Calculated properties

Task: estimate the hybrid DFT (HSE06) result for a vacancy of O next to interstitial H in ZrSiO4 (I41/amd).
Answer: total magnetic moment in charge state +3 0 μB, total magnetic moment in charge state -1 0 μB, total magnetic moment in charge state -2 1 μB and total magnetic moment in charge state -3 0 μB

Q: What does hybrid DFT (HSE06) give for the vacancy-H pair (V_Ti–H_i) in rutile titanium dioxide (remark: sensitive to the host's soft mode)?
A: The total magnetic moment in charge state -3 is 0 μB.

Q: What does hybrid DFT (HSE06) give for the B-Ni pair (B_Si–Ni_i) in c-silicon?
A: The total magnetic moment in charge state 0 is 1 μB and the total magnetic moment in charge state -1 is 0 μB.

Task: estimate the hybrid DFT (HSE06) result for C on O's site next to Hf on Si's site in alpha-quartz SiO2 (P3221) (remark: C_O–Hf_Si(+3) has rearranged away from the named sites; C_O–Hf_Si(+3) may not be converged; the host may rearrange around C_O–Hf_Si(+3)).
Answer: total magnetic moment in charge state +3 1 μB

Q: What does hybrid DFT (HSE06) give for the La-Y pair (La_Hf–Y_Hf) in hafnon (hafnium silicate) (remark: a lower state of La_Hf–Y_Hf(+1) may be missing)?
A: The total magnetic moment in charge state +1 is 3 μB.

Q: What does hybrid DFT (HSE06) give for C at the N position in 2H-aluminum nitride?
A: The total magnetic moment in charge state +1 is 2 μB, the total magnetic moment in charge state 0 is 1 μB and the total magnetic moment in charge state -1 is 0 μB.

Task: estimate the hybrid DFT (HSE06) result for the Ga-O pair (Ga_Si–O_i) in zinc-blende SiGe (an ordered alloy).
Answer: total magnetic moment in charge state -1 0 μB

Task: estimate the hybrid DFT (HSE06) result for Ta on Mo's site next to interstitial H in 2H-MoS2 (P63/mmc).
Answer: total magnetic moment in charge state 0 0 μB

Task: estimate the hybrid DFT (HSE06) result for the Ga-H pair (Ga_Al–H_i) in corundum (alumina).
Answer: total magnetic moment in charge state +1 0 μB and total magnetic moment in charge state -1 0 μB

Task: estimate the hybrid DFT (HSE06) result for the Ca-Zn pair (Ca_Ga–Zn_Ga) in wurtzite gallium nitride (P6_3mc).
Answer: total magnetic moment in charge state -1 1 μB and total magnetic moment in charge state -2 0 μB

Q: What does hybrid DFT (HSE06) give for the Ga-Ta pair (Ga_Zr–Ta_Zr) in monoclinic zirconia (remark: some electrons of Ga_Zr–Ta_Zr(-3) may be the host's own)?
A: The total magnetic moment in charge state -3 is 1 μB.

Q: What does hybrid DFT (HSE06) give for the F-N pair (F_C–N_i) in 4H-silicon carbide (remark: F_C–N_i(+2) can rearrange into a lower defect; F_C–N_i can rearrange into a lower defect)?
A: The total magnetic moment in charge state +2 is 0 μB.

Q: What does hybrid DFT (HSE06) give for Se on P's site in zinc-blende GaP (F-43m)?
A: The total magnetic moment in charge state +1 is 0 μB.

Q: What does hybrid DFT (HSE06) give for the Hf-Sr pair (Hf_Al–Sr_La) in rhombohedral lanthanum aluminate (R-3c)?
A: The total magnetic moment in charge state +2 is 2 μB, the total magnetic moment in charge state +1 is 1 μB and the total magnetic moment in charge state 0 is 0 μB.

Task: estimate the hybrid DFT (HSE06) result for Mg on In's site next to Ti on In's site in bixbyite In2O3 (Ia-3) (remark: the host may rearrange around Mg_In–Ti_In(+2)).
Answer: total magnetic moment in charge state +2 2 μB

Q: What does hybrid DFT (HSE06) give for the vacancy-vacancy pair (V_Zn–V_Zn) in wurtzite zinc oxide?
A: The total magnetic moment in charge state -3 is 1 μB.